First-principles data

Compound & Space group & Case & Method & Remark & Result & experiment \\
\hline
Co$_3$U$_2$Si & No. 194 & - & r2SCAN & - & shear modulus 85 GPa; Young's modulus 220 GPa & - \\
SnZnCuAgSe$_4$ & No. 82 & - & r²SCAN+rVV10 & may be too low, without LO-TO splitting & highest phonon frequency 232 cm-1 & - \\
Sn$_2$Ru$_2$La$_3$ & No. 71 & - & r2SCAN & - & interband ε2 (0.5 eV) 51; interband ε2 (0.75 eV) 37; interband ε2 (1 eV) 26; interband ε2 (1.25 eV) 25; interband ε2 (1.5 eV) 20; interband ε2 (2 eV) 15 & - \\
gold difluoride (AuF$_2$) & No. 64 & - & vdW-DF2 & - & lowest optical phonon at the zone centre (negative if imaginary) 71.81 cm⁻¹ & - \\
Mo2Rh2Pt5 & C2/m & - & r2SCAN & - & volume 14.8 Å³/atom & - \\
Ga3AlPAs3 & R3m & +1.2% biaxial strain in the (11-20) plane & DD-r²SCANH & - & theoretical smallest direct gap 1.688 eV & - \\
Ba2InNbO6 & Fm-3m & Tb on In's site, in the growth that favours it most & r²SCAN with HSE06 band edges & further charges may be stable & formation energy with Fermi level in mid gap 0.25 eV & - \\
SnHgK$_2$Po$_4$ & No. 121 & - & r²SCAN+rVV10 & - & theoretical band gap 0.20 eV & - \\
Mg3V2O8 & R-3m & - & r2SCAN & - & static dielectric constant 8.7 & Mg3V2O8 (Cmce): static permittivity = 9.4 (ceramic, microwave frequency) \\
thorium nitride bromide (ThNBr) & No. 129 & antisite nitrogen on the bromine sublattice & DD-RSH-CAM & further charges may be stable & transition level above valence band (+4/+3) 0.83 eV; transition level below conduction band (+4/+3) 3.32 eV; transition level above valence band (+3/+2) 0.93 eV; transition level below conduction band (+3/+2) 3.22 eV; transition level above valence band (+2/+1) 1.24 eV; transition level below conduction band (+2/+1) 2.91 eV & - \\
Sn$_5$La$_8$Te & No. 82 & neutral lanthanum vacancy (site 1 of 2), 28-atom cell, chemical potentials of the pure elements & HSE06 & doubtful: it includes the strain energy of another functional's geometry & formation energy 2.27 eV & - \\
PtNiCo$_6$ & No. 123 & superlattice with a 2 + 2 repeat & HSE12 & - & theoretical band gap 0.00 eV & - \\
Sn$_4$SeS$_5$ & No. 12 & - & r²SCAN+rVV10 & - & interband ε2 (0.5 eV) 21; interband ε2 (0.75 eV) 18; interband ε2 (1 eV) 8.4; interband ε2 (1.25 eV) 6.8; interband ε2 (1.5 eV) 6.0; interband ε2 (2 eV) 6.7 & - \\
Ti3RhN & Cmcm & - & r2SCAN & - & unscreened plasma energy of free electrons 2.60 eV; least unscreened plasma energy over polarisations 1.99 eV; lowest plasmon 14.59 eV; sunlight absorbed by an opaque piece 42 %; daylight through a 10 nm film 22 %; width of hyperbolic range 0.00 eV & - \\
nalipoite (Li$_2$NaPO$_4$) & - & for T = 300 K & r2SCAN & - & cubic forces at classical thermal displacements percent of harmonic 15; four phonon percent of heat carrying phonons scattering 17; tunnelling percent of conductivity 13 & - \\
ScAgTe$_2$ & No. 160 & - & r²SCAN+rVV10 & - & field gradient Vzz (Ag) -5.73 ×10²¹ V/m²; field gradient's asymmetry (Ag) 0.00; field gradient Vzz (Sc) -0.57 ×10²¹ V/m²; field gradient's asymmetry (Sc) 0.00; quadrupole coupling size (Sc) 3.04 MHz; highest NQR line (Sc) 0.650 MHz & - \\
Rb2GeVF6 & Fm-3m & - & r²SCAN + spin-orbit coupling & - & orbital moments (spins along a, V) -0.028 μB & - \\
LaPd2Sn2 & C2/m & (110) surface, 13.0 Å film & rev-vdW-DF2 & - & work function 4.59 eV & - \\
Pu$_2$KCl$_6$ & No. 162 & - & r²SCAN+U & - & quadrupole coupling size (Cl) 7.05 MHz; highest NQR line (Cl) 3.55 MHz & - \\
Na$_2$BaMgP$_2$O$_8$ & No. 147 & - & r2SCAN & - & magnetic moment 0.00 μB/atom & - \\
zinc-blende gallium phosphide & No. 216 & complex formed by a zinc atom occupying a gallium lattice site and a gallium vacancy & r2SCAN & Zn_Ga–v_Ga can rearrange into a lower defect & lowest energy found relative to the nearest pair (charge -4, 5.45 Å apart) -0.32 eV & - \\
AlGa$_5$Zn$_4$ & No. 2 & - & r2SCAN & - & shear modulus 19.9 GPa; Young's modulus 54.2 GPa; Poisson ratio 0.36; density 6.14 g/cm³; hydrostatic bulk modulus 61.4 GPa; universal anisotropy index 3.3 & - \\
Y2Pd4ZnSn3 & P-4m2 & - & r2SCAN & - & field gradient Vzz (Y) 3.57 ×10²¹ V/m²; field gradient's asymmetry (Y) 0.32; field gradient Vzz (Zn) -1.09 ×10²¹ V/m²; field gradient's asymmetry (Zn) 0.00; quadrupole coupling size (Zn) 3.21 MHz; highest NQR line (Zn) 0.963 MHz & - \\
Pt$_2$Pd$_3$RuSi$_3$ & No. 38 & - & HSE06 & - & formation energy -0.78 eV/atom & - \\